Computed values

Task: estimate the r2SCAN+rVV10 result for Cu2FeGeTe4 (space group I-42m).
Answer: bulk modulus 57 GPa